First-principles data

crystal  symmetry  method  volume of the conventional unit cell (Z = 2) [Å³]
Y₂ScAs₂  P4/mbm, #127  GGA-PBE  228.0